Ga2In2Ba (space group I4/mmm) by r2SCAN meta-GGA → unit cell volume 267.3 Å³, number of formula units Z 2, volume per atom 26.73 Å³
HgSnAsBi (space group R3m) by DFT (PBE) → unit cell volume (hexagonal axes) 422.8 Å³, number of formula units Z 3
Ti2HfB2C2 (space group R-3m) by r2SCAN meta-GGA → unit cell volume (hexagonal axes) 212.9 Å³, number of formula units Z 3
Sn2CdPbTe2Se2 (space group Pmmm) by DFT-LDA → unit cell volume (8 atoms) 220.4 Å³, volume per atom 27.54 Å³
V2Pt2K2OS7 (space group Pmn2_1) by r2SCAN+rVV10 → unit cell volume (28 atoms) 678.7 Å³
BiRb2CsF6 (space group P2_1) by r2SCAN meta-GGA → unit cell volume 448.8 Å³, number of atoms in the cell 20, volume per atom 22.44 Å³
Hg3Mg3Se2Te4 (space group P3m1) by MACE-MPA-0 (machine-learned potential) → unit cell volume (Z = 1) 400.2 Å³
Re (space group Fm-3m) by r2SCAN+rVV10 → unit cell volume 58.80 Å³, number of atoms in the cell 4
TaGa2Al (space group I4/mmm) by DFT-LDA → unit cell volume 119.6 Å³, number of formula units Z 2, volume per atom 14.96 Å³
Pt2AcSr (space group Amm2) by r2SCAN meta-GGA → unit cell volume 215.9 Å³, number of atoms in the cell 8
W2TaHfC4 (space group Cmmm) by HSE06 hybrid DFT → unit cell volume 173.9 Å³, number of atoms in the cell 16
ordered Mg0.5Zn0.5Te (space group P3m1) by PBE+D3 → unit cell volume (4 atoms) 126.0 Å³, volume per atom 31.51 Å³
Mo5W2 (space group C2/m) by EAM (force field) → unit cell volume 220.8 Å³, number of atoms in the cell 14, volume per atom 15.77 Å³
half-Heusler BiMgLi by DFT-LDA → unit cell volume 296.5 Å³, number of formula units Z 4
Pb2Au2LiNaTe4 (space group P2) by PET-MAD-S 1.6 (machine-learned potential) → unit cell volume 309.7 Å³, number of formula units Z 1, volume per atom 30.97 Å³
C15 Fe2Zr (space group Fd-3m) by DFT (PBEsol) → unit cell volume 333.3 Å³, number of atoms in the cell 24
PdNi3Si4 (space group Pmc21) by SevenNet-l3i5 (machine-learned potential) → unit cell volume 207.3 Å³, number of formula units Z 2
Cu2LuYTe4 (space group P2/m) by r2SCAN meta-GGA → unit cell volume (Z = 1) 222.4 Å³, volume per atom 27.80 Å³
Ca2CdAg (space group P4/mmm) by DFT (PBEsol) → unit cell volume 101.8 Å³, number of formula units Z 1, volume per atom 25.46 Å³
Co4Mn19Se14 (space group P-4m2) by r2SCAN meta-GGA → unit cell volume (Z = 1) 797.0 Å³
Sc2SbI2 (space group R-3m) by r2SCAN+D4 → unit cell volume (hexagonal axes, 15 atoms) 459.6 Å³
Cd2Ca3AsP3 (space group Cm) by HSE06 hybrid DFT → unit cell volume (Z = 2) 413.1 Å³
LaSi5 (space group Immm) by r2SCAN meta-GGA → unit cell volume (12 atoms) 224.5 Å³, volume per atom 18.71 Å³
anti-bixbyite Zn3N2 by r2SCAN meta-GGA → unit cell volume (80 atoms) 917.6 Å³